First-principles data

Compound, Space group, Theory, Result
LaSm5IrSe2, Amm2, DFT (PBEsol), conventional cell volume (Z = 2) 464.7 Å³
WS₂, #194, PBE+D3(BJ), conventional cell volume (6 atoms) 104.5 Å³
C₁₈H₁₀Cl₂, #2, r2SCAN+rVV10, conventional cell volume 610.2 Å³; number of formula units Z 2
Sb₂TeS₂, #12, r2SCAN+rVV10, conventional cell volume 580.4 Å³; number of atoms in the cell 20
HfTi3TaN4, Cm, DFT (r2SCAN), conventional cell volume (Z = 2) 200.5 Å³
ZnGeSiO₅, #7, DFT (r2SCAN), conventional cell volume (Z = 4) 479.7 Å³; volume per atom 14.99 Å³
Sc2HfP2, P4/mbm, DFT (PBEsol), conventional cell volume (Z = 2) 171.9 Å³
Rh₃TlPb₂, #191, DFT (r2SCAN), conventional cell volume (6 atoms) 125.2 Å³
TiNbSi₂As₂, #99, DFT (r2SCAN), conventional cell volume (Z = 1) 95.60 Å³
BiTaP₂Cl₂, #187, r2SCAN+D3(BJ), conventional cell volume (6 atoms) 126.4 Å³
HgZnTe2, R3m, DFT (PBEsol), conventional cell volume (hexagonal axes) 374.3 Å³; number of formula units Z 3; volume per atom 31.19 Å³
Ba₂AgO₃, #71, hybrid DFT (HSE06), conventional cell volume (Z = 2) 217.4 Å³
ThOHCl, #166, vdW-DF2, conventional cell volume (hexagonal axes) 431.5 Å³; number of atoms in the cell 24; volume per atom 17.98 Å³
Fe₂Al₇Si₂, #14, DFT (r2SCAN), conventional cell volume (Z = 2) 313.5 Å³
Cs₄Sr₂Cl₄IBr₃, #38, DFT (PBEsol), conventional cell volume 1141 Å³; number of formula units Z 2; volume per atom 40.76 Å³
MnCr2SnO6, R3, DFT (PBEsol), "conventional cell volume (hexagonal axes, 30 atoms) 314.4 Å³"